Computed values

tetragonal NdOBr (001)/cubic TiPtGe (110) by r2SCAN+rVV10 with HSE06 band edges (remark: 4f levels left out) -> ΔE_v (NdOBr relative to TiPtGe) -3.56 eV, ΔE_c (NdOBr relative to TiPtGe) 0.43 eV
orthorhombic YCrO₃ (100)/trigonal Te (101̄0) by r2SCAN+rVV10 with HSE06 band edges -> ΔE_v (YCrO₃ relative to Te) -1.90 eV, ΔE_c (YCrO₃ relative to Te) 2.12 eV
tetragonal InGaP₂ (100) [zincblende (110)]/tetragonal ZnGeAs₂ (110) by r2SCAN+rVV10 (remark: not checked against measurements) -> ΔE_v (InGaP₂ relative to ZnGeAs₂) -0.42 eV, ΔE_c (InGaP₂ relative to ZnGeAs₂) 0.36 eV
P41212 TeO2(101) on P4/nmm PbClF(001) by r2SCAN+rVV10 with HSE06 band edges -> ΔE_v (TeO₂ relative to PbClF) 0.0700 eV, ΔE_c (TeO₂ relative to PbClF) -0.0918 eV
hexagonal ZnO (101̄0)/orthorhombic perovskite YScO₃ (110) by r2SCAN+rVV10 with HSE06 band edges -> ΔE_v (ZnO relative to YScO₃) 1.26 eV, ΔE_c (ZnO relative to YScO₃) -2.52 eV
cubic CdS (110)/tetragonal Bi₂OS₂ (001) by r2SCAN+rVV10 with HSE06 band edges -> ΔE_v (CdS relative to Bi₂OS₂) -0.460 eV, ΔE_c (CdS relative to Bi₂OS₂) 0.711 eV
rhombohedral AlF₃ (011̄2)/tetragonal K₂PdCl₄ (001) by r2SCAN+rVV10 with HSE06 band edges -> ΔE_v (AlF₃ relative to K₂PdCl₄) -8.29 eV, ΔE_c (AlF₃ relative to K₂PdCl₄) -0.59 eV
trigonal SnS₂ (0001)/C-type Lu₂Si₂O₇ (010) by r2SCAN+rVV10 with HSE06 band edges -> ΔE_v (SnS₂ relative to Lu₂Si₂O₇) -0.58 eV, ΔE_c (SnS₂ relative to Lu₂Si₂O₇) -5.02 eV
orthorhombic LiC (101)/cubic Ge (100), fit 3 by r2SCAN+rVV10 with HSE06 band edges -> ΔE_v (LiC relative to Ge) -3.70 eV, ΔE_c (LiC relative to Ge) 0.277 eV
NaCl-type NaI (110)/orthorhombic RuSb₂ (101), fit 3 by r2SCAN+rVV10 with HSE06 band edges -> ΔE_v (NaI relative to RuSb₂) -2.30 eV, ΔE_c (NaI relative to RuSb₂) 1.64 eV
B1 KF (100)/t-ZrO₂ (100), fit 2 by r2SCAN+rVV10 with HSE06 band edges -> ΔE_v (KF relative to ZrO₂) -2.67 eV, ΔE_c (KF relative to ZrO₂) 0.0414 eV
hexagonal CdS (101̄0)/tetragonal SnF₄ (001) by r2SCAN+rVV10 with HSE06 band edges -> ΔE_v (CdS relative to SnF₄) 5.00 eV, ΔE_c (CdS relative to SnF₄) 1.65 eV
F-43m CdSe(110) on P-4m2 InGaSb2(112) [zincblende (110)], fit 2 by HSE06 (remark: not checked against measurements) -> ΔE_v (CdSe relative to InGaSb₂) -1.51 eV, ΔE_c (CdSe relative to InGaSb₂) -0.24 eV
P3121 Te(10-10) on P-3m1 BaMg2P2(0001) by r2SCAN+rVV10 with HSE06 band edges -> ΔE_v (Te relative to BaMg₂P₂) 0.489 eV, ΔE_c (Te relative to BaMg₂P₂) -0.855 eV
cubic CsH (110)/cubic Si (110) by r2SCAN+rVV10 with HSE06 band edges -> ΔE_v (CsH relative to Si) -1.57 eV, ΔE_c (CsH relative to Si) 0.532 eV
tetragonal Cu₂CdSnS₄ (001)/orthorhombic BaI₂ (100) by r2SCAN+rVV10 with HSE06 band edges -> ΔE_v (Cu₂CdSnS₄ relative to BaI₂) 1.65 eV, ΔE_c (Cu₂CdSnS₄ relative to BaI₂) -1.17 eV
monoclinic HfO₂ (101̄)/orthorhombic BeSiN₂ (010) by r2SCAN+rVV10 with HSE06 band edges -> ΔE_v (HfO₂ relative to BeSiN₂) -1.10 eV, ΔE_c (HfO₂ relative to BeSiN₂) -1.94 eV
Fm-3m MgO(100) on F-43m GaAs(110) by r2SCAN+rVV10 with HSE06 band edges -> ΔE_v (MgO relative to GaAs) -1.17 eV, ΔE_c (MgO relative to GaAs) 4.22 eV; vs observed: the interface of GaAs with MgO: conduction band offset = 2.2 eV (MgO's edge is the higher, n-type GaAs); the interface of MgO with GaAs: valence band offset = 4.2 eV (in size, (001) face, MgO on GaAs(001), photoemission)
tetragonal BaAu₂O₄ (112)/orthorhombic Ag₂SiO₃ (001) by r2SCAN+rVV10 with HSE06 band edges -> ΔE_v (BaAu₂O₄ relative to Ag₂SiO₃) -0.247 eV, ΔE_c (BaAu₂O₄ relative to Ag₂SiO₃) 0.739 eV
chalcopyrite AgGaTe₂ (101)/trigonal GeO₂ (101̄0) by r2SCAN+rVV10 with HSE06 band edges -> ΔE_v (AgGaTe₂ relative to GeO₂) 3.26 eV, ΔE_c (AgGaTe₂ relative to GeO₂) -1.11 eV
orthorhombic ZnGeN₂ (010)/cubic GaP (100) by r2SCAN+rVV10 with HSE06 band edges -> ΔE_v (ZnGeN₂ relative to GaP) -0.958 eV, ΔE_c (ZnGeN₂ relative to GaP) 0.0940 eV
P21/m ZrS3(001) on P3121 Se(10-10) by r2SCAN+rVV10 with HSE06 band edges -> ΔE_v (ZrS₃ relative to Se) -1.23 eV, ΔE_c (ZrS₃ relative to Se) -0.84 eV
NaCl-type NdN (100)/cubic Ar (100), fit 2 by r2SCAN+rVV10 with HSE06 band edges (remark: 4f levels left out) -> ΔE_v (NdN relative to Ar) 7.83 eV, ΔE_c (NdN relative to Ar) -2.09 eV
I41/amd GdVO4(110) on Fm-3m RbCl(100), fit 2 by r2SCAN+rVV10 with HSE06 band edges (remark: 4f levels left out) -> ΔE_v (GdVO₄ relative to RbCl) 0.149 eV, ΔE_c (GdVO₄ relative to RbCl) -1.68 eV
cubic CdS (100)/chalcopyrite MgGeAs₂ (001) by r2SCAN+rVV10 with dielectric-dependent hybrid r2SCAN band edges (remark: not checked against measurements) -> ΔE_v (CdS relative to MgGeAs₂) -1.12 eV, ΔE_c (CdS relative to MgGeAs₂) -0.20 eV
rhombohedral YOF (0001)/hexagonal MoSe₂ (0001), fit 2 by r2SCAN+rVV10 with HSE06 band edges -> ΔE_v (YOF relative to MoSe₂) -2.16 eV, ΔE_c (YOF relative to MoSe₂) 3.10 eV
trigonal SnSe₂ (0001)/anti-K2NiF4-type Ca₄P₂O (001) by r2SCAN+rVV10 with HSE06 band edges -> ΔE_v (SnSe₂ relative to Ca₄P₂O) -0.70 eV, ΔE_c (SnSe₂ relative to Ca₄P₂O) -1.47 eV
trigonal SnS₂ (0001)/InSe (0001) [P6̄m2], fit 2 by r2SCAN+rVV10 with HSE06 band edges -> ΔE_v (SnS₂ relative to InSe) -1.55 eV, ΔE_c (SnS₂ relative to InSe) -0.368 eV
monoclinic BiO₂ (111)/cubic BeS (110) by r2SCAN+rVV10 with HSE06 band edges -> ΔE_v (BiO₂ relative to BeS) -1.29 eV, ΔE_c (BiO₂ relative to BeS) -3.06 eV
F-43m BeS(110) on Fm-3m TbN(100), fit 2 by r2SCAN+rVV10 with HSE06 band edges (remark: 4f levels left out) -> ΔE_v (BeS relative to TbN) -1.18 eV, ΔE_c (BeS relative to TbN) 2.17 eV
cubic SrS (100)/tetragonal CuInSe₂ (110) by r2SCAN+rVV10 with HSE06 band edges -> ΔE_v (SrS relative to CuInSe₂) -0.650 eV, ΔE_c (SrS relative to CuInSe₂) 2.02 eV
tetragonal Ba₂SnO₄ (001)/hexagonal CdSe (101̄0) by r2SCAN+rVV10 with HSE06 band edges -> ΔE_v (Ba₂SnO₄ relative to CdSe) -1.23 eV, ΔE_c (Ba₂SnO₄ relative to CdSe) 1.73 eV